First-principles data

| Formula | Space group | Method | Result |
|---|---|---|---|
| Ca$_{2}$GaZn$_{5}$ | Cmcm, No. 63 | r²SCAN | volume of the conventional unit cell 622.4 Å³; number of formula units Z 4 |
| Mg2HfPO6 | R3 | r²SCAN | unit cell volume (hexagonal axes) 342.1 Å³; number of atoms in the cell 30 |
| Ir$_{5}$Nb$_{4}$Ti | P4/mmm, No. 123 | r²SCAN | volume of the unit cell 156.5 Å³; number of formula units Z 1 |
| CdN$_{2}$Zr | R-3m, No. 166 | AM05 | cell volume V (hexagonal axes, 12 atoms) 152.1 Å³; volume per atom 12.68 Å³ |
| Ag$_{3}$AuBi$_{4}$Sr$_{4}$ | Cm, No. 8 | r²SCAN | unit cell volume (Z = 2) 721.9 Å³ |
| GaHfInZr | P4mm, No. 99 | r²SCAN | cell volume V (4 atoms) 79.87 Å³ |
| As | Im-3m | LDA | conventional cell volume (2 atoms) 35.96 Å³ |
| BiInRh | F-43m, No. 216 | r²SCAN | cell volume V (Z = 4) 273.5 Å³ |
| CdSe$_{8}$Zn$_{7}$ | F-43m, No. 216 | r²SCAN | volume of the conventional unit cell (64 atoms) 1502 Å³ |
| LaGeTaO₆ | P4₂nm, no. 102 | OFR2 | unit-cell volume 226.0 Å³; number of formula units Z 2; volume per atom 12.56 Å³ |
| PbS$_{4}$SnTa$_{2}$ | P-6m2, No. 187 | PET-MAD-S 1.6 (machine-learned potential) | volume of the unit cell 345.4 Å³; number of atoms in the cell 16 |
| CoNbO$_{6}$Pb$_{2}$ | Fm-3m, No. 225 | GGA-PBEsol | volume of the unit cell (Z = 4) 469.6 Å³ |